First-principles data

Mo2 Si6 Ta1 [No. 139] / r2SCAN / E_f: -0.4 eV per atom
K1 O6 Ti2 Zr1 [No. 4] / r2SCAN+U / E_f: -3.2 eV per atom
double perovskite Cs₂BiInCl₆ / r2SCAN+rVV10 / E_f: -1.7 eV per atom
TiFe4B8 [Imm2] / r2SCAN / E_f: -0.3 eV per atom
Cl4 Mn1 Sn1 [No. 43] / r2SCAN+U / E_f: -1.3 eV per atom
PtBe2 [Fm-3m] / r2SCAN / E_f: -0.3 eV per atom
Nb1 O5 Ta1 [No. 2] / r2SCAN+D4 / E_f: -3.0 eV per atom
I3 Rb1 Sr1 [No. 167] / r2SCAN+rVV10 / E_f: -1.8 eV per atom
Ag2 Se3 Tl4 [No. 12] / r2SCAN / E_f: -0.3 eV per atom
Co1 F6 K2 Li1 [No. 225] / r2SCAN+rVV10 / E_f: -2.9 eV per atom
F5 H4 N1 O1 [No. 5] / optB86b-vdW / E_f: -1.3 eV per atom
Bi1 I2 Lu1 O2 [No. 99] / r2SCAN+rVV10 / E_f: -2.0 eV per atom